Crystal & Space group & Method & Upper bound over lower bound of the lowest phononic bandgap from DFT-PBEsol (taken as 1 without a gap) & Zero-point vibrational energy calculated with PBEsol [meV atom⁻¹] & Harmonic lattice entropy at 298 K from PBEsol phonons [J/(mol K)] \\
\hline
NdPd2Ag5 & I4/mmm, No. 139 & PBEsol, harmonic & 1 & 21.5 & 329.6 \\